Calculated properties

When CsSbO(OH)<sub>4</sub> (No. 2) is calculated with G₀W₀@r2SCAN (with r2SCAN's spin-orbit coupling added), the computed spin-orbit-corrected G0W0 minimum direct gap is 6.75 eV and the smallest vertical gap minus band gap by single-shot GW including spin-orbit effects is 0.05 eV.
We ran G₀W₀@r2SCAN (with r2SCAN's spin-orbit coupling added) on monoclinic BaSi<sub>2</sub>O<sub>5</sub> and found that its computed spin-orbit-corrected G0W0 minimum direct gap is 7.97 eV and its smallest vertical gap minus band gap by single-shot GW including spin-orbit effects is 0.00 eV.
We ran G₀W₀@r2SCAN (with r2SCAN's spin-orbit coupling added) on ordered GeSe<sub>0.5</sub>S<sub>0.5</sub> (No. 11) and found that its computed spin-orbit-corrected G0W0 minimum direct gap is 1.71 eV and its smallest vertical gap minus band gap by single-shot GW including spin-orbit effects is 0.00 eV.
We ran G₀W₀@r2SCAN (with r2SCAN's spin-orbit coupling added) on Cs<sub>5</sub>SiBiAs<sub>2</sub> (No. 11) and found that its computed spin-orbit-corrected G0W0 minimum direct gap is 1.26 eV and its smallest vertical gap minus band gap by single-shot GW including spin-orbit effects is 0.09 eV.
When SrCa<sub>2</sub>GeI<sub>2</sub> (No. 5) is calculated with G₀W₀@r2SCAN (with r2SCAN's spin-orbit coupling added), the computed spin-orbit-corrected G0W0 minimum direct gap is 1.57 eV and the smallest vertical gap minus band gap by single-shot GW including spin-orbit effects is 0.15 eV.
When β-SnSe (Cmcm) is calculated with G₀W₀@r2SCAN (with r2SCAN's spin-orbit coupling added), the computed spin-orbit-corrected G0W0 minimum direct gap is 0.84 eV and the smallest vertical gap minus band gap by single-shot GW including spin-orbit effects is 0.21 eV.
We ran G₀W₀@r2SCAN (with r2SCAN's spin-orbit coupling added) on the palladium sulfide Pd<sub>2</sub>S<sub>3</sub> (No. 59) and found that its computed spin-orbit-corrected G0W0 minimum direct gap is 1.02 eV and its smallest vertical gap minus band gap by single-shot GW including spin-orbit effects is 0.26 eV.
When the calcium bismuth oxide Ca<sub>4</sub>Bi<sub>2</sub>O<sub>9</sub> (No. 165) is calculated with G₀W₀@r2SCAN (with r2SCAN's spin-orbit coupling added), the computed spin-orbit-corrected G0W0 minimum direct gap is 3.69 eV and the smallest vertical gap minus band gap by single-shot GW including spin-orbit effects is 0.07 eV.
When the potassium calcium aluminum fluoride KCaAl<sub>2</sub>F<sub>9</sub> (No. 20) is calculated with G₀W₀@r2SCAN, the computed spin-orbit-corrected G0W0 minimum direct gap is 12.59 eV and the smallest vertical gap minus band gap by single-shot GW including spin-orbit effects is 0.00 eV.